Computed values

Compound & Space group & Method & Result \\
\hline
hexagonal Mn$_6$Ga$_5$Si$_2$ & P$\bar{6}$2m, #189 & GGA-PBE & volume of the unit cell (Z = 1) 198.4 Å³ \\
TiNbMoAl & P4mm & HSE & volume of the unit cell 65.09 Å³; number of atoms in the cell 4; volume per atom 16.27 Å³ \\
orthorhombic PHF$_4$ (tetrafluorophosphorane) & Fmm2, #42 & r2SCAN+rVV10 & volume of the unit cell (Z = 4) 287.5 Å³ \\
hexagonal NiB (nickel monoboride) & P6$_3$/mmc, #194 & revTPSS & volume of the unit cell 33.24 Å³; number of atoms in the cell 4 \\